At the r²SCAN+rVV10 level, AgAlBrCl3 (space group P1, triclinic) shows a unit cell volume (Z = 1) of 166.0 Å³. At the PET-MAD-S 1.6+D3(BJ) (machine-learned potential) level, In2TeSe (space group P3m1, trigonal) shows a unit cell volume (8 atoms) of 257.5 Å³. At the HSE06+D3 level, InB3N2As2 (space group Pmm2, orthorhombic) shows a volume of the unit cell (8 atoms) of 124.3 Å³. According to AM05, Tl2BiAsCl8 (space group Immm, orthorhombic) has a volume of the unit cell (24 atoms) of 801.0 Å³ and a volume per atom of 33.37 Å³. According to DFT-r2SCAN, WFe3Ni12 (space group P4/mmm, tetragonal) has a volume of the conventional unit cell (16 atoms) of 177.0 Å³. According to DFT-r2SCAN, Y3Pd (space group Pnma, orthorhombic) has a cell volume V (Z = 4) of 452.2 Å³. According to rSCAN, In2GaP2As (space group P3m1, trigonal) has a cell volume V of 148.5 Å³ and a number of formula units Z of 1. According to DFT (LDA), RuPd (space group P4/nmm) has a unit-cell volume (Z = 2) of 54.57 Å³. According to rev-vdW-DF2, PtCrSTe (space group R3m) has a cell volume V (hexagonal axes) of 264.3 Å³ and a number of atoms in the cell of 12. According to rVV10, NaVOCl4 (space group C2, monoclinic) has a conventional cell volume (Z = 2) of 295.5 Å³. At the HSE06+D3 level, Hg2BrF3 (space group Cm, monoclinic) shows a unit cell volume (Z = 2) of 225.6 Å³. According to PET-OMat-S (machine-learned potential), MoNi3Ge2Si2 (space group Pm, monoclinic) has a unit-cell volume of 110.1 Å³ and a number of atoms in the cell of 8. At the DFT-HSE06 level, TaRh3 (space group P6_3/mmc, hexagonal) shows a unit-cell volume of 114.0 Å³ and a number of formula units Z of 2. According to DFT-PBEsol, Zn2AsI (space group R-3m, rhombohedral) has a unit-cell volume (hexagonal axes) of 258.9 Å³, a number of atoms in the cell of 12 and a volume per atom of 21.57 Å³. According to PET-OMat-S (machine-learned potential), NiCu2Al3 (space group Fmm2, orthorhombic) has a volume of the conventional unit cell (24 atoms) of 328.0 Å³. According to DFT-r2SCAN, RbGaH2 (space group Pnma, orthorhombic) has a volume of the unit cell (16 atoms) of 320.2 Å³. At the DFT-r2SCAN level, Sr2Pd3Ge5 (space group Ibam) shows a volume of the conventional unit cell of 794.8 Å³, a number of formula units Z of 4 and a volume per atom of 19.87 Å³. According to DFT-r2SCAN, Y2FeAl4Ga2 (space group I4/mmm) (remark: doubtful) has a cell volume V (Z = 2) of 329.1 Å³ and a volume per atom of 18.28 Å³. According to DFT-r2SCAN, Nb2MoWSe10 (space group P-4m2, tetragonal) has a unit cell volume of 413.8 Å³ and a number of formula units Z of 1. According to DFT-r2SCAN, Sr2UMnO6 (space group Fm-3m, cubic) has a unit cell volume of 552.9 Å³, a number of formula units Z of 4 and a volume per atom of 13.82 Å³. According to DFT-r2SCAN, Fe3AlSi2 (space group P4/mmm) has a conventional cell volume (Z = 1) of 63.24 Å³. According to rev-vdW-DF2, AgBiOCl2 (space group Cmcm, orthorhombic) has a unit cell volume of 421.0 Å³, a number of atoms in the cell of 20 and a volume per atom of 21.05 Å³. At the EAM (force field) level, AuPd3 (space group I4/mmm) shows a unit cell volume of 122.2 Å³, a number of formula units Z of 2 and a volume per atom of 15.27 Å³. According to DFT-r2SCAN, NbV2W2 (space group R-3m) has a unit cell volume (hexagonal axes, Z = 3) of 228.9 Å³.